Calculated properties

DFT (r2SCAN) predicts that Y$_4$Al$_4$O$_{11}$ (Pm) has a Froehlich coupling parameter of the electron polaron of 3.49, an electron-polaron binding energy E$_b$ of 273 meV, an effective mass of the electron polaron of 5.5 m_0, a Fröhlich polaron coupling constant for holes of 2.43, a hole polaron binding energy of 188 meV and a polaronic hole mass of 1.8 m_0.

DFT (r2SCAN) gives BeCN$_2$ (I-42d) a Froehlich coupling parameter of the electron polaron of 1.51, an electron-polaron binding energy E$_b$ of 171 meV, an effective mass of the electron polaron of 1.2 m_0, a Fröhlich polaron coupling constant for holes of 2.41, a hole polaron binding energy of 271 meV and a polaronic hole mass of 3.4 m_0.

DFT (r2SCAN) gives BaSn$_2$O$_3$ (C2) a Froehlich coupling parameter of the electron polaron of 2.78, an electron-polaron binding energy E$_b$ of 91 meV, an effective mass of the electron polaron of 1.6 m_0, a Fröhlich polaron coupling constant for holes of 4.90, a hole polaron binding energy of 171 meV and a mean energy of the longitudinal polar phonons of 32 meV.

DFT (r2SCAN) predicts that KSi (I41/acd) has a Froehlich coupling parameter of the electron polaron of 1.07, an electron-polaron binding energy E$_b$ of 21 meV, an effective mass of the electron polaron of 0.47 m_0, a Fröhlich polaron coupling constant for holes of 1.66, a hole polaron binding energy of 34 meV and a polaronic hole mass of 1.2 m_0.

r2SCAN+rVV10 and r2SCAN predicts that CsDyS$_2$ (R-3m) has a Froehlich coupling parameter of the electron polaron of 1.85, an electron-polaron binding energy E$_b$ of 63 meV, an effective mass of the electron polaron of 0.69 m_0, a Fröhlich polaron coupling constant for holes of 2.40, a hole polaron binding energy of 81 meV and a polaronic hole mass of 1.4 m_0.

DFT (r2SCAN) gives Tm$_6$UO$_{12}$ (R-3) a Froehlich coupling parameter of the electron polaron of 10.1 and a mean energy of the longitudinal polar phonons of 65 meV.

r2SCAN+rVV10 and r2SCAN gives Bi$_4$Sb$_2$S$_9$ (C2/c) a Froehlich coupling parameter of the electron polaron of 0.920, an electron-polaron binding energy E$_b$ of 26 meV, an effective mass of the electron polaron of 0.34 m_0, a Fröhlich polaron coupling constant for holes of 1.66, a hole polaron binding energy of 46 meV and a mean energy of the longitudinal polar phonons of 27 meV.

DFT (r2SCAN) predicts that BaY$_6$Si$_3$B$_6$O$_{24}$F$_2$ (P3m1) has a Froehlich coupling parameter of the electron polaron of 3.30, an electron-polaron binding energy E$_b$ of 232 meV, an effective mass of the electron polaron of 2.1 m_0 and a mean energy of the longitudinal polar phonons of 67 meV.

DFT (r2SCAN) gives Na$_2$PdO$_3$ (C2/m) a Froehlich coupling parameter of the electron polaron of 1.84, an electron-polaron binding energy E$_b$ of 93 meV, an effective mass of the electron polaron of 2.2 m_0 and a mean energy of the longitudinal polar phonons of 50 meV.

DFT (r2SCAN) gives β-Li$_3$Sb a Froehlich coupling parameter of the electron polaron of 0.859, an electron-polaron binding energy E$_b$ of 28 meV, an effective mass of the electron polaron of 0.41 m_0, a Fröhlich polaron coupling constant for holes of 1.16, a hole polaron binding energy of 38 meV and a mean energy of the longitudinal polar phonons of 33 meV.

r2SCAN+rVV10 and r2SCAN gives AsTeS$_2$ (P1) a Froehlich coupling parameter of the electron polaron of 0.432, an electron-polaron binding energy E$_b$ of 11 meV, an effective mass of the electron polaron of 0.38 m_0 and a mean energy of the longitudinal polar phonons of 24 meV.

DFT (r2SCAN) gives sulvanite-type Cu$_3$TaS$_4$ (P-43m) a Froehlich coupling parameter of the electron polaron of 0.159, an electron-polaron binding energy E$_b$ of 7.7 meV, an effective mass of the electron polaron of 1.3 m_0, a Fröhlich polaron coupling constant for holes of 0.135, a hole polaron binding energy of 6.5 meV and a polaronic hole mass of 0.96 m_0.